Computed values

We ran r2SCAN+rVV10 on a tetragonal VNi$_{3}$(112)/D0a TaNi$_{3}$(001) stack and found that its work of separation per unit area is 5.20 J/m2, its shortest interatomic distance across the interface is 2.38 Å and its contact potential difference is 0.255 eV.

We ran DFT-r2SCAN on Cu3VTe2S2 in Cmm2 and found that its E above hull is 5 meV per atom, its cohesive energy (E$_{coh}$) is 3.86 eV per atom, its ρ$_{calc}$ is 5.18 g/cm³ and its formation energy with SOC is -0.504 eV per atom.

When Au$_{3}$Ag in Cmmm, No. 65 is calculated with DFT-r2SCAN, the density of electronic states g(E) within roughly 0.2 eV on either side of the Fermi level is 0.281 states/eV per atom, the mean Fermi speed is 12.56 10⁵ m/s, the direction-averaged Drude plasma frequency is 8.701 eV and the directionally averaged resistivity–mean free path product is 9.063 10⁻¹⁶ Ω m².

When CaGaAsO in P63mc (+0.75% shear strain between [0001] and [1-100]) is calculated with DFT-PBEsol, the direction-averaged hole mass m$_{h}$ (harmonic mean) is 0.210 m0, the E(ε) − E(0) is 0.100 meV per atom and the σ$_{shear}$ is 0.230 GPa.

We ran DFT-r2SCAN on GeSiO$_{4}$ in P3$_{1}$21, No. 152 and found that its electron Fröhlich parameter α$_{e}$ is 1.76, its e⁻ polaron binding energy is 147 meV, its electron polaron effective mass is 0.68 m0 and its average energy of the polar longitudinal-optic modes is 82 meV.

We ran DFT-r2SCAN on YSc2CuAl3Ge2 in Amm2 and found that its average interband ε₂ between 800 and 2500 nm is 25.

We ran DFT-r2SCAN on La2Co12Si7 in P-6 and found that its computed energy gap is 0.0 eV.

We ran B3LYP on NaVI$_{3}$ in P6$_{3}$/mmc, No. 194 (remark: not the ground state) and found that its frequency of the lowest Γ-point optical mode (negative values denote imaginary frequencies) is -84.58 1/cm.